SnSi3O8 [C2/m]
functional: MACE-MPA-0 (machine-learned potential)
unit cell volume: 218.6 Å³
number of atoms in the cell: 24
volume per atom: 9.107 Å³

Al2In2NPAs2 [Pmm2]
functional: GAM
unit cell volume (8 atoms): 176.7 Å³